TlCu2Se2 in I4/mmm | PET-OMAD-S (machine-learned potential) | lowest zone-center optical phonon frequency (negative if imaginary) 37.95 cm^-1
TaNbC2 in P-3m1 | DFT (PBEsol) | lowest zone-center optical phonon frequency (negative if imaginary) 81.89 cm^-1 | phonon-limited basal-plane resistivity at 300 K 39.30 μΩ-cm | c-axis electron-phonon resistivity at 300 K 22.25 μΩ-cm | dimensionless electron–phonon coupling λel-ph 0.673 | electronic mean free path ℓ at 300 K 3.790 nm
white tin (Sn), +1.5% equibiaxial strain in (001) | r2SCAN meta-GGA | lowest zone-center optical phonon frequency (negative if imaginary) 44.94 cm^-1
ordered AlAs0.5Sb0.5 in P-4m2, #115, ε_[001] = +1.2%, uniaxial | DFT (PBEsol) | lowest zone-center optical phonon frequency (negative if imaginary) 74.09 cm^-1 | direction-averaged lattice contribution to the thermal conductivity at 300 K 35.80 W/m-K | 300 K lattice thermal conductivity (LTC) transverse to the c axis 37.61 W/m-K | phonon thermal conductivity along the c-axis at 300 K 32.17 W/m-K | average κL at 300 K (isotopically pure) 36.40 W/m-K
argutite (GeO2), -1.2% equibiaxial strain in (001) | rigid-ion Morse (force field) | lowest zone-center optical phonon frequency (negative if imaginary) 216.7 cm^-1
ordered LiMg0.5Cd0.5 in P63/mmc, #194 | PET-MAD-S 1.6 (machine-learned potential) | lowest zone-center optical phonon frequency (negative if imaginary) -31.50 cm^-1
NaTl-type NaIn | r2SCAN meta-GGA | lowest zone-center optical phonon frequency (negative if imaginary) 105.1 cm^-1 | dimensionless electron–phonon coupling λel-ph 0.230 | electronic mean free path ℓ at 300 K 18.22 nm
vacancy-ordered double perovskite Cs2WCl6 | DFT (PBEsol) | lowest zone-center optical phonon frequency (negative if imaginary) 50.48 cm^-1
sphalerite-type CdTe, ε_[111] = -3%, uniaxial | DFT (PBEsol) | lowest zone-center optical phonon frequency (negative if imaginary) 144.3 cm^-1 | direction-averaged lattice contribution to the thermal conductivity at 300 K 5.835 W/m-K | 300 K lattice thermal conductivity (LTC) transverse to the c axis 5.855 W/m-K | average κL at 300 K (isotopically pure) 5.977 W/m-K [observed: unstrained CdTe (F-43m): thermal conductivity 0.06 W/(cm K) (298 K, approximate value); unstrained CdTe (sphalerite, F-43m): thermal conductivity 5.85 W/(m K) (300 K)]
tetragonal BaO2 in I4/mmm, #139, +1.2% equibiaxial strain in (001) | r2SCAN meta-GGA | lowest zone-center optical phonon frequency (negative if imaginary) 149.9 cm^-1
B2 RuSi, ε_[110] = +1.5%, uniaxial | DFT (PBEsol) | lowest zone-center optical phonon frequency (negative if imaginary) 202.4 cm^-1
VP2 in P6/mmm, #191 | PET-OMat-S (machine-learned potential) | lowest zone-center optical phonon frequency (negative if imaginary) -226.6 cm^-1
Cs2GeCl6 in Fm-3m, #225 | DFT (PBEsol) | lowest zone-center optical phonon frequency (negative if imaginary) 49.73 cm^-1 | direction-averaged lattice contribution to the thermal conductivity at 300 K 0.509 W/m-K | average κL at 300 K (isotopically pure) 0.513 W/m-K
BAl2AsSb2 in I-4m2 | DFT (PBEsol) | lowest zone-center optical phonon frequency (negative if imaginary) 64.89 cm^-1
Zr2VCN2 in P3m1, #156 | PET-MAD-S 1.6 (machine-learned potential) | lowest zone-center optical phonon frequency (negative if imaginary) 130.2 cm^-1
HfNbC2 in P4/mmm, #123 | DFT (PBE) | lowest zone-center optical phonon frequency (negative if imaginary) 185.8 cm^-1